DFT results

compound & space group & system & functional & result \\
\hline
parkerite (Bi$_{2}$Ni$_{3}$S$_{2}$) & - & (001) surface plane, NiS$_{2}$-terminated, with Bi beneath & r2SCAN meta-GGA & outward shift δz of outer Ni atoms with respect to mid-slab -0.49 angstrom; outward shift δz of outer S atoms with respect to mid-slab 0.04 angstrom \\
L11 PtCu & R-3m & (10-11) surface, ending in half a plane of Pt over Cu & r2SCAN meta-GGA & outward shift δz of outer Pt atoms with respect to mid-slab -0.16 angstrom \\
Sr2YIrO6 & P21/c & (010) surface, ending in O over O and Sr & r2SCAN meta-GGA & outward shift δz of outer O atoms with respect to mid-slab -0.37 angstrom \\
Ba2P7Cl & P21/m & (001) surface, ending in P over P and Ba & r2SCAN+rVV10 & outward shift δz of outer P atoms with respect to mid-slab 0.05 angstrom \\
(100)-oriented RhSbS surface & P2$_{1}$3 & SbS-terminated, with Rh beneath & r2SCAN meta-GGA & outward shift δz of outer S atoms with respect to mid-slab -0.13 angstrom; outward shift δz of outer Sb atoms with respect to mid-slab 0.01 angstrom \\
YPdSn & Pnma & (100) surface, ending in Y over PdSn & r2SCAN meta-GGA & outward shift δz of outer Y atoms with respect to mid-slab -0.35 angstrom \\
CaAsO3 & P-1 & (001) surface, ending in AsO2 over As & r2SCAN meta-GGA & outward shift δz of outer As atoms with respect to mid-slab 0.43 angstrom \\
tetragonal TmFe2Si2 & I4/mmm & (001) face, terminated by a half-occupied layer of Tm, with Si beneath & r2SCAN meta-GGA & outward shift δz of outer Tm atoms with respect to mid-slab -0.29 angstrom \\
(110)-oriented Cs-I surface & - & Cs-terminated, with Cs beneath & r2SCAN meta-GGA & outward shift δz of outer Cs atoms with respect to mid-slab -0.15 angstrom \\
Mg2Pt & I4/mcm & (100) surface, ending in half a plane of Pt over Mg & r2SCAN meta-GGA & outward shift δz of outer Pt atoms with respect to mid-slab -0.18 angstrom \\
(10-10)-oriented GaRhTh surface & P-62m & Th-terminated, with Rh beneath & r2SCAN meta-GGA & outward shift δz of outer Th atoms with respect to mid-slab -0.23 angstrom \\
(011)-oriented Nb$_{11}$Ta surface & Immm & terminated by half a layer of Nb, with Nb, Nb, Nb, Nb, Nb and Ta beneath & r2SCAN meta-GGA & outward shift δz of outer Nb atoms with respect to mid-slab -0.40 angstrom \\
(0001)-oriented Cu$_{2}$CaS$_{2}$ surface & P-3m1 & Cu-terminated, with S beneath & r2SCAN meta-GGA & outward shift δz of outer Cu atoms with respect to mid-slab -0.37 angstrom \\
Ba3In4O9 & R32 & (01-12) surface, ending in half a plane of BaO over O & r2SCAN meta-GGA & outward shift δz of outer Ba atoms with respect to mid-slab -0.22 angstrom; outward shift δz of outer O atoms with respect to mid-slab 0.06 angstrom \\